First-principles data

| compound | symmetry | method | remark | result |
|---|---|---|---|---|
| LaAu2GeSi | I4mm | r²SCAN | - | cell volume (10 atoms) 202.6 Å³ |
| Y4BiP2Se | P2/m | MACE-MPA-0 (machine-learned potential) | - | cell volume 201.9 Å³; number of atoms in the cell 8 |
| Cu2Al | Immm | OFR2 | - | unit-cell volume (Z = 2) 73.09 Å³ |
| Sc3Rh5In2 | R-3m | r²SCAN | - | conventional cell volume (hexagonal axes) 490.8 Å³; number of atoms in the cell 30 |
| ZrTiSi2 | Pmc21 | GGA-PBEsol | - | volume of the conventional unit cell 128.0 Å³; number of formula units Z 2 |
| TlScSiSeS3 | P212121 | r²SCAN | - | volume of the conventional unit cell 673.4 Å³; number of formula units Z 4; volume per atom 24.05 Å³ |
| Heusler ScCo2Sn | - | LDA | - | volume of the conventional unit cell (16 atoms) 221.3 Å³ |
| NiPO3 | R3m | GGA-PBEsol | - | unit cell volume (hexagonal axes, Z = 3) 170.5 Å³ |
| ordered Ga0.875Al0.125Se | P3m1 | r²SCAN+D3(BJ) | - | unit-cell volume (16 atoms) 393.4 Å³; volume per atom 24.59 Å³ |
| Mg2LaBiO6 | R3 | GGA-PBEsol | - | cell volume V (hexagonal axes) 376.6 Å³; number of formula units Z 3 |
| HfS2 | P63mc | PET-OMat-S+D3(BJ) (machine-learned potential) | - | unit cell volume (6 atoms) 130.6 Å³ |
| ordered In0.25Ga0.25Al0.5N | R3m | PET-OMAD-S (machine-learned potential) | - | volume of the unit cell (hexagonal axes) 285.8 Å³; number of atoms in the cell 24; volume per atom 11.91 Å³ |
| SrLaAu4 | Cmmm | PET-OMat-S (machine-learned potential) | - | unit cell volume 308.6 Å³; number of atoms in the cell 12 |
| CaZnCN | P4/nmm | GGA-PBEsol | - | unit cell volume 96.38 Å³; number of formula units Z 2; volume per atom 12.05 Å³ |
| C2BiO3 | C2/m | LDA | - | volume of the unit cell (24 atoms) 316.5 Å³ |
| Au4NF | P-43m | GGA-PBEsol | doubtful | volume of the conventional unit cell 111.3 Å³; number of atoms in the cell 6 |